Calculations on KLiHfF6 (potassium lithium hafnium fluoride) (space group P4_2/mmc) with GGA-PBE yield a unit cell volume of 284.2 Å³ and a number of atoms in the cell of 18.
With SCAN, we obtain for Rh2Si (rhodium silicide) (space group Pnma) a unit cell volume (Z = 4) of 154.9 Å³ and a volume per atom of 12.91 Å³.
With r²SCAN, we obtain for TaV2Al intermetallic (space group P4/mmm) a unit cell volume (4 atoms) of 62.36 Å³ and a volume per atom of 15.59 Å³.
With optB88-vdW, we obtain for LaTlTe2 (space group R-3m) a unit cell volume (hexagonal axes, Z = 3) of 463.9 Å³.
With r²SCAN+rVV10, we obtain for Ga2Ge2O6(C2O6) (space group C2/c) a unit cell volume (Z = 4) of 754.6 Å³ and a volume per atom of 10.48 Å³.
With r²SCAN, we obtain for Bi3O4Cl (space group C2/c) a unit cell volume (Z = 4) of 611.2 Å³ and a volume per atom of 19.10 Å³.
With rVV10, we obtain for C10H18Br2N4O2Sn (space group P-1) (remark: doubtful: the cell isn't fully relaxed) a unit cell volume (37 atoms) of 410.8 Å³.
With r²SCAN50, we obtain for In3GaAs4 (space group Amm2) a unit cell volume of 437.9 Å³ and a number of formula units Z of 2.
With Buckingham (force field), we obtain for titanium dioxide-II (space group Pbcn) a unit cell volume of 120.0 Å³ and a number of atoms in the cell of 12.
With MACE-MPA-0 (machine-learned potential), we obtain for Al2B3As5 (space group R3m) a unit cell volume (hexagonal axes, Z = 3) of 528.2 Å³ and a volume per atom of 17.61 Å³.
With SevenNet-l3i5 (machine-learned potential), we obtain for TbRu2B2 (space group I4/mmm) a unit cell volume of 142.2 Å³ and a number of atoms in the cell of 10.
With SevenNet-l3i5 (machine-learned potential), we obtain for Gd2AgPtAl8Ge4 (space group C2/m) a unit cell volume (Z = 2) of 644.4 Å³ and a volume per atom of 20.14 Å³.